r2SCAN meta-GGA gives Sr₂Pd₄Ge₃Sb (P4̄m2, tetragonal) an energy above hull of 32 meV/atom, a cohesive energy of 4.14 eV/atom, a states at Fermi level of 0.45 per eV per atom, an unenhanced Sommerfeld coefficient of 10.5 mJ/(mol K²), a density of 7.54 g/cm³ and a formation energy with spin-orbit coupling of -0.721 eV/atom.

r2SCAN meta-GGA gives Ta₃GaB₂ (P6₃/mmc, hexagonal) an energy above hull of 104 meV/atom, a cohesive energy of 7.12 eV/atom, a states at Fermi level of 0.26 per eV per atom, an unenhanced Sommerfeld coefficient of 3.66 mJ/(mol K²), a density of 12.57 g/cm³ and a formation energy with spin-orbit coupling of -0.608 eV/atom.

r2SCAN meta-GGA predicts that ordered Sr₀.₅Ca₀.₅PtSn₂ (Amm2, orthorhombic) has an energy above hull of 24 meV/atom, a cohesive energy of 4.30 eV/atom, a states at Fermi level of 0.29 per eV per atom, an unenhanced Sommerfeld coefficient of 2.76 mJ/(mol K²), a density of 8.54 g/cm³ and a formation energy with spin-orbit coupling of -0.752 eV/atom.

PBEsol+DMFT predicts that NbPt₃ (I4/mmm, tetragonal) (-1.2% isotropic strain within the (001) plane) has an electronic heat capacity coefficient γ of 5.388 mJ/(mol K²).

PBEsol+DMFT predicts that the (110) L21 HfNi₂Al surface (4.3-Å-thick slab) has an electronic heat capacity coefficient γ of 10.924 mJ/(mol K²).

r2SCAN+rVV10, harmonic, at constant volume gives Zr2BeGeTe (P-6m2) (element: Ge) a harmonic heat capacity at 298 K by r2SCAN of 109.0 J/(mol K).

r2SCAN meta-GGA predicts that Lu₃CdN (Pm3̄m, cubic) has an energy above hull of 0.0 meV/atom, a cohesive energy of 4.77 eV/atom, a states at Fermi level of 0.14 per eV per atom, an unenhanced Sommerfeld coefficient of 1.65 mJ/(mol K²) and a density of 10.62 g/cm³.

r2SCAN+U+rVV10 gives MoICl₃ (Cc, monoclinic) an energy above hull of 172 meV/atom, a states at Fermi level of 0.13 per eV per atom, an unenhanced Sommerfeld coefficient of 1.50 mJ/(mol K²), a density of 4.03 g/cm³ and a formation energy with spin-orbit coupling of -0.878 eV/atom.

r2SCAN meta-GGA predicts that pyrochlore neodymium tin oxide (Nd2Sn2O7) has a vibrational entropy (50 K) of 15 J/(mol K), a vibrational entropy (100 K) of 57 J/(mol K), a vibrational entropy (200 K) of 148 J/(mol K), a vibrational entropy (298 K) of 227 J/(mol K), a vibrational entropy (600 K) of 394 J/(mol K) and a vibrational entropy (1000 K) of 528 J/(mol K).

PBEsol+DMFT gives the (001) surface of Cu2RhSe4 (P2/m) (17.1 Å film) an electronic heat capacity coefficient γ of 7.168 mJ/(mol K²).

r2SCAN meta-GGA predicts that LaPd₄Au (F4̄3m, cubic) has an energy above hull of 28 meV/atom, a cohesive energy of 4.58 eV/atom, a states at Fermi level of 0.53 per eV per atom, an unenhanced Sommerfeld coefficient of 7.56 mJ/(mol K²), a density of 11.52 g/cm³ and a formation energy with spin-orbit coupling of -0.609 eV/atom.

PBEsol+DMFT predicts that a sheet of Hf2VS6 (R-3) (2 layers) has an electronic heat capacity coefficient γ of 56.547 mJ/(mol K²).

r2SCAN meta-GGA gives GdAlO3 perovskite (Pnma) an isochoric heat capacity (50 K) of 12.0 J/(mol K), an isochoric heat capacity (100 K) of 31.5 J/(mol K), an isochoric heat capacity (200 K) of 69.0 J/(mol K), an isochoric heat capacity (298 K) of 91.5 J/(mol K), an isochoric heat capacity (600 K) of 114.5 J/(mol K) and an isochoric heat capacity (1000 K) of 121.0 J/(mol K).

r2SCAN meta-GGA predicts that LaCo₂Sn₂ (P4/nmm, tetragonal) has an energy above hull of 143 meV/atom, a cohesive energy of 4.27 eV/atom, a states at Fermi level of 0.63 per eV per atom, an unenhanced Sommerfeld coefficient of 7.40 mJ/(mol K²), a density of 7.74 g/cm³ and a formation energy with spin-orbit coupling of -0.293 eV/atom.

r2SCAN meta-GGA predicts that Ag₆Au₂In (C2/c, monoclinic) has an energy above hull of 49 meV/atom, a cohesive energy of 2.98 eV/atom, a states at Fermi level of 0.25 per eV per atom, an unenhanced Sommerfeld coefficient of 5.40 mJ/(mol K²), a density of 11.85 g/cm³ and a formation energy with spin-orbit coupling of -0.042 eV/atom.

PBEsol+DMFT predicts that Ru₂NiSn₃ (Cmmm, orthorhombic) has an electronic heat capacity coefficient γ of 7.830 mJ/(mol K²).

PBEsol+DMFT predicts that MoSi2-type Ti₂Pd ([100], [001] shear strain component = +1.5%) has an electronic heat capacity coefficient γ of 5.091 mJ/(mol K²).

r2SCAN meta-GGA gives MgMn₄Pd₁₅ (P4/mmm, tetragonal) an energy above hull of 2 meV/atom, a cohesive energy of 4.19 eV/atom, a states at Fermi level of 0.83 per eV per atom, an unenhanced Sommerfeld coefficient of 39.2 mJ/(mol K²) and a density of 10.24 g/cm³.

r2SCAN meta-GGA predicts that Ni2Pd9Ag (P4/mmm) has an energy above hull of 31 meV/atom, a cohesive energy of 4.09 eV/atom, a states at Fermi level of 0.95 per eV per atom, an unenhanced Sommerfeld coefficient of 26.8 mJ/(mol K²) and a density of 11.23 g/cm³.

PBEsol+DMFT gives Ti5S4 (I4/m) an electronic heat capacity coefficient γ of 20.781 mJ/(mol K²).

PBEsol+DMFT predicts that the (110) Hf₄VN₄ surface (I4/m, tetragonal) (9.8-Å-thick slab) has an electronic heat capacity coefficient γ of 20.664 mJ/(mol K²).

r2SCAN meta-GGA predicts that Sc6MnIn2 (P-62m) has an energy above hull of 44 meV/atom, a cohesive energy of 3.89 eV/atom, a states at Fermi level of 0.71 per eV per atom, an unenhanced Sommerfeld coefficient of 15.03 mJ/(mol K²) and a density of 4.46 g/cm³.

r2SCAN+rVV10 gives amorphous Hf59La24Al17 oxide (remark: a learned potential made the glass) a vibrational entropy at 300 K of 2.50 k_B per atom and a zero-point energy of 66.9 meV/atom.

r2SCAN meta-GGA predicts that Sr₂NiRh₃Sb₄ (P4̄m2, tetragonal) has an energy above hull of 23 meV/atom, a cohesive energy of 4.19 eV/atom, a states at Fermi level of 0.55 per eV per atom, an unenhanced Sommerfeld coefficient of 13.0 mJ/(mol K²), a density of 7.80 g/cm³ and a formation energy with spin-orbit coupling of -0.708 eV/atom.